| crystal | symmetry | functional | result |
|---|---|---|---|
| Br4Cl4HfZr | P2 | SevenNet-l3i5+D3(BJ) (machine-learned potential) | unit cell volume 298.8 Å³; number of formula units Z 1 |
| AgBiS2 | P4mm | MACE-MPA-0 (machine-learned potential) | unit cell volume 96.14 Å³; number of atoms in the cell 4 |
| ClH2La | R-3m | r²SCAN+rVV10 | unit cell volume (hexagonal axes, 24 atoms) 413.9 Å³; volume per atom 17.25 Å³ |
| FO4PSn | P4/n | r2SCAN | unit cell volume 165.6 Å³; number of atoms in the cell 14 |
| orthorhombic GeMgN2 | Pna21 | LDA | unit cell volume (16 atoms) 183.7 Å³ |
| B2PSb | P-4m2 | LDA | unit cell volume (Z = 1) 56.52 Å³; volume per atom 14.13 Å³ |
| NaLiBi2Hf4O12 | Pm | r2SCAN | unit cell volume 256.5 Å³; number of atoms in the cell 20 |
| NiRh3Ta12 | Fm-3 | PBEsol | unit cell volume (Z = 4) 1058 Å³ |
| PtAs2 | Pa-3 | B3LYP | unit cell volume 225.8 Å³; number of formula units Z 4 |
| LiSb3Ti5 | P63/mcm | r²SCAN+rVV10 | unit cell volume (Z = 2) 318.8 Å³ |
| O8SZr3 | P21/c | r2SCAN | unit cell volume 591.4 Å³; number of atoms in the cell 48 |
| BiO5Sr3 | C2/c | r2SCAN | unit cell volume 1218 Å³; number of atoms in the cell 72; volume per atom 16.91 Å³ |
| GdO4V | P4/nbm | HSE06 | unit cell volume (Z = 2) 145.0 Å³; volume per atom 12.09 Å³ |
| Ba4Fe6O16Re | C2 | PBE+U | unit cell volume (Z = 2) 1063 Å³ |
| beta-Al2TiO5 | Cmcm | LDA | unit cell volume (Z = 4) 316.0 Å³ |
| As2Ga4InSb3 | Imm2 | LDA | unit cell volume 531.6 Å³; number of formula units Z 2 |